DFT results

PET-OMat-S (machine-learned potential) run on Sc₄SiS₄ [Cc, #9] finished: shear modulus (Hill average) = 29.68 GPa, Young's modulus (Hill average) = 78.97 GPa, Poisson's ratio (Hill average) = 0.330, longitudinal speed of sound in a polycrystal = 6.092 km/s, transverse speed of sound in a polycrystal = 3.066 km/s, elastic Debye temperature = 379.3 K
PET-OMat-S (machine-learned potential) run on Mg₄S₂SeTe [C2/m, #12] finished: bulk modulus = 59 GPa
GW (G₀W₀@PBE) run on Sr₂CaS₃ [P-3m1, #164] finished: calculated smallest direct gap = 4.631 eV
optB86b-vdW run on CdSb₂F₈ [C2/m, #12] finished: net moment = 0.0 μB per atom
hybrid DFT (HSE06) run on BaGeS3 [P21/c] finished: calculated band gap = 2.9 eV
DFT (r2SCAN) run on Zr₂NbRu₅B₂ [P4/mbm, #127] finished: mean Bader charge (Zr) = 1.71 e, mean Bader charge (Nb) = 1.20 e, mean Bader charge (Ru) = -0.78 e, mean Bader charge (B) = -0.36 e
DFT (r2SCAN) run on Al₄HfO₈ [C2/m, #12] finished: density = 4.94 g/cm³, energy above competing phases = 64 meV/atom, cohesive energy = 6.70 eV/atom
HSE06+D3 run on Hf₂ZrSn₂Se₁₀ [P-3m1, #164], biaxially strained by -1% in the (0001) plane finished: lattice constant a = 3.737 Å, lattice constant c = 31.89 Å, density = 6.352 g/cm³, mean distance to the nearest neighbour = 2.670 Å, shortest distance from Hf to its first shell of neighbours = 2.660 Å, longest distance from Hf to its first shell of neighbours = 2.661 Å
DFT (r2SCAN) run on BaLaAgO3 [P21/m], at 300 K finished: median free path (heat carriers) = 12 nm, median speed (heat carriers) = 1.8 km/s, median lifetime (heat carriers) = 8.0 ps
DFT (r2SCAN) run on Ra₂LaBiO₆ [R-3, #148] (remark: doubtful) finished: hole mass (harmonic mean over directions) = 1.270 m_e
hybrid DFT (HSE06) run on α-potassium nitrate [Pnma, #62] finished: calculated least direct gap = 5.12 eV, density = 2.04 g/cm³, energy above competing phases = -135 meV/atom [experiment: density = 2.109 g/cm³ (orthorhombic, 289 K)]
DFT (r2SCAN) run on LaMg₈Ir₄ [I4/mmm, #139] finished: field gradient Vzz (La) = 4.17 ×10²¹ V/m², field gradient's asymmetry (La) = 0.00, quadrupole coupling size (La) = 20.8 MHz, highest NQR line (La) = 4.45 MHz
SevenNet-l3i5 (machine-learned potential) run on FeRhNi [I4mm, #107] (remark: doubtful: it relaxed to a cell whose proportions differ from the given one's by over 8%) finished: lowest optical phonon at the zone centre (negative if imaginary) = 126.4 cm⁻¹
DFT (r2SCAN) run on Ta₄Cr [I4/m, #87] finished: volume = 17 Å³ per atom
r2SCAN+rVV10 with HSE06 band edges run on Sr₄Se₃S [P4/mmm, #123], S self-interstitial finished: unpaired electrons (charge +1) = 1, unpaired electrons (charge 0) = 0.00, unpaired electrons (charge -2) = 0.00
DFT (r2SCAN) run on Na₂CaP₄O₁₂ [P4/nbm, #125] finished: elastic constant (C11) = 127 GPa, elastic constant (C12) = 54.4 GPa, elastic constant (C13) = 37.4 GPa, elastic constant (C33) = 112 GPa, elastic constant (C44) = 39.7 GPa, elastic constant (C66) = 64.8 GPa
hybrid DFT (HSE06) run on HgCd₃S₄ [P-43m, #215], Cd self-interstitial (remark: further charges may be stable) finished: transition level above valence band (+2/+1) = 1.61 eV, transition level below conduction band (+2/+1) = 0.06 eV, transition level above valence band (+1/0) = 1.65 eV, transition level below conduction band (+1/0) = 0.01 eV
DFT (r2SCAN) run on Th₂C [R-3m, #166], (10-17) surface finished: surface energy = 1.0 J/m²
DFT (PBEsol) run on C₂GeSi₇ [Imm2, #44] finished: density of states within about 0.2 eV of the Fermi level = 0.083 states/eV per atom, shear modulus (Hill average) = 70.86 GPa, Young's modulus (Hill average) = 176.9 GPa, Poisson's ratio (Hill average) = 0.248, Vickers hardness (empirical estimate) = 10.70 GPa, longitudinal speed of sound in a polycrystal = 8.324 km/s
DFT (r2SCAN) run on Mg₁₀Hg₂B₁₈O₃₉ [P3m1, #156] finished: bulk modulus = 179 GPa
DFT (r2SCAN) run on La₁₂Mn₅C₁₅ [P-62m, #189] finished: mean Bader charge (La) = 1.55 e, mean Bader charge (Mn) = 0.52 e, mean Bader charge (C) = -1.42 e
PET-OMat-S (machine-learned potential) run on IrNiCu [I4mm, #107], at p = 2.5 GPa (remark: without LO-TO splitting) finished: top optical phonon = 258 cm⁻¹
DFT (r2SCAN) run on Hf4CoPd [P4/mcc] finished: nearest neighbours (Hf–Co) = 2.66 Å, nearest neighbours (Pd–Pd) = 2.71 Å
r2SCAN+SOC run on Ag2BeGeO4 [I-4], holes (remark: The undoped crystal's own electrons and holes change the coefficient by 10 μV/K or more up to 10¹⁹ per cm³ at 900 K, and the second set's often at heavier doping and lower temperature too. Those values, of which some even have their sign reversed, hang on the gap, and on giving electrons and holes the same relaxation time. r2SCAN usually makes a gap too narrow. HSE06 gives these bands a gap of 2.16 eV) finished: Seebeck coefficient at 300 K (doping 1e+18 per cm³) = 786 μV/K, Seebeck coefficient at 300 K (doping 1e+19 per cm³) = 587 μV/K, Seebeck coefficient at 300 K (doping 1e+20 per cm³) = 389 μV/K, Seebeck coefficient at 300 K (doping 1e+21 per cm³) = 194 μV/K